Calculated properties

At the r²SCAN level, a Pt-for-Al substitution in glassy O<sub>0.6364</sub>Zr<sub>0.1818</sub>Al<sub>0.1818</sub> (mean over sites) (remark: the same calculation in HSE06 failed its lab check; a learned potential made the glass) shows a (+/0) level relative to the valence band maximum of 1.57 eV, a (0/−) level relative to the valence band maximum of 1.45 eV, a (−/2−) level relative to the valence band maximum of 3.26 eV, a (2−/3−) level relative to the valence band maximum of 2.85 eV, a (+/−) level relative to the valence band maximum of 1.51 eV and a (−/3−) level relative to the valence band maximum of 3.05 eV. According to r2SCAN+rVV10, the Nb-terminated NbB<sub>2</sub>(0001)/CuZn(110) interface has a W<sub>sep</sub> of 4.04 J/m², a W<sub>adh</sub> (upper limit 2 × metal surface energy) of 3.23 J/m², a contact angle θ of 0 deg and an equilibrium interface separation d<sub>eq</sub> of 2.18 angstrom. At the optB88-vdW level, Ta<sub>3</sub>NbW<sub>4</sub> intermetallic [Cmmm] shows a density of states N(E) averaged over approximately E<sub>F</sub> ± 0.2 eV of 0.741 states/eV per atom. According to G0W0@r2SCAN, magnesium aluminum sulfide (Mg<sub>2</sub>Al<sub>2</sub>S<sub>5</sub>) [P-3m1] has a one-shot GW band gap of 3.84 eV. In experiments on BaY2CuO5 (Pnma), the static permittivity is 9.4 (ceramic, at 12 GHz). At the r2SCAN+D3, with HSE06's ε∞ level, BaY<sub>2</sub>CuO<sub>5</sub> (Y211) [Pnma] shows a static k value of 17.0. According to r²SCAN, cesium calcium bismuth fluoride (CsCaBiF<sub>6</sub>) [Imma] has a formation energy of -3.17 eV/atom. According to r²SCAN, Sc4Rh3Pd [R-3m] has an ε<sub>2</sub> at 3 eV excluding the intraband (Drude) term of 6.2 and an ε<sub>2</sub> at 5 eV excluding the intraband (Drude) term of 13. According to r²SCAN, the (0001) surface plane of zirconium manganese germanide (Zr<sub>6</sub>MnGe<sub>2</sub>) [P-62m] (top layer Zr<sub>3</sub>Ge<sub>2</sub>, then Zr<sub>3</sub>Mn and, on the other side, top layer Zr<sub>3</sub>Mn, then Zr<sub>3</sub>Ge<sub>2</sub>) has an averaged surface energy E<sub>surf</sub> of 1.74 J/m² and a mean direction-averaged surface stress (tensile positive) of 1.6 N/m. At the r2SCAN+rVV10 with HSE06 band edges level, P on Se's site in Ga7Se10 [R32] (site 18f at 0.03 0.47 0.39, in the growth that favours it most) shows a defect formation energy of the +1 charge state for E<sub>F</sub> at the valence band edge of 0.87 eV and a defect formation energy of the -1 charge state for E<sub>F</sub> at the valence band edge of 1.88 eV. According to r2SCAN+SOC, Mg<sub>2</sub>AsH [P2<sub>1</sub>/m] has an energy separation of the spin-split valence bands of 0.00 meV, a spin-splitting coefficient α<sub>VB</sub> of 0.00 eV Å, an energy separation of the spin-split conduction bands of 0.00 meV and a CB spin-splitting coefficient α of 0.00 eV Å. At the r2SCAN+rVV10 level, TlSbSe<sub>2</sub> [P2<sub>1</sub>/m] shows a second-order elastic constant C<sub>44</sub> of 5.4 GPa, a second-order elastic constant C<sub>55</sub> of 9.2 GPa, a second-order elastic constant C<sub>66</sub> of 37.5 GPa, a second-order elastic constant C<sub>15</sub> of -0.2 GPa, a second-order elastic constant C<sub>25</sub> of 0.0 GPa and a second-order elastic constant C<sub>35</sub> of -2.4 GPa. According to r2SCAN with HSE06 band edges, Mg on Y's site in YInF6 [Fm-3m] (in the growth that favours it most) (remark: further charges may be stable) has a formation energy for E<sub>F</sub> in the middle of the band gap of 0.07 eV.